When orthorhombic Y4AsTe3 (No. 65) is calculated with DFT (r2SCAN), the formation enthalpy is -1.64 eV/atom.
When a random substitutional alloy of ZrC0.5N0.5 (No. 225) is calculated with DFT (r2SCAN), the formation enthalpy is -1.52 eV/atom.
When monoclinic Co2TcTe4 (No. 12) is calculated with r2SCAN+rVV10, the formation enthalpy is -0.05 eV/atom.
When trigonal SrMgAg2Si2 (No. 164) is calculated with BLYP+SOC (remark: doubtful: it includes the strain energy of another functional's geometry), the formation enthalpy is -0.17 eV/atom.
We ran DFT (r2SCAN) on orthorhombic Y3Zn3Ge2 (No. 63) and found that its formation enthalpy is -0.66 eV/atom.
When TaMo (P4mm) is calculated with SG4 (remark: doubtful: it includes the strain energy of another functional's geometry), the formation enthalpy is -0.15 eV/atom.
We ran DFT (r2SCAN) on orthorhombic TiPd3Sn (No. 63) and found that its formation enthalpy is -0.63 eV/atom.
We ran DFT-PBEsol on orthorhombic Ir2Ta (No. 62) and found that its formation enthalpy is -0.61 eV/atom.
When orthorhombic La2Pd5Pt (No. 55) is calculated with DFT (r2SCAN), the formation enthalpy is -0.84 eV/atom.
We ran DFT (r2SCAN) on cubic Zr4Cu2N (No. 227) and found that its formation enthalpy is -0.72 eV/atom.
We ran DFT (r2SCAN) on Sr2Ti2SbAsOF2 (I4mm) and found that its formation enthalpy is -2.56 eV/atom.
We ran hybrid DFT (HSE06) on tetragonal Ti2TaIr (No. 131) and found that its formation enthalpy is -0.62 eV/atom.
We ran DFT-PBE on CuAu-I-type MnPt and found that its formation enthalpy is -0.47 eV/atom.
When CeZn (Pm-3m) is calculated with DFT (r2SCAN), the formation enthalpy is -0.24 eV/atom.
We ran DFT (r2SCAN) on InSnF7 (P21/c) and found that its formation enthalpy is -2.74 eV/atom.
When CaPtO3 (P63mc) is calculated with DFT (r2SCAN), the formation enthalpy is -1.57 eV/atom.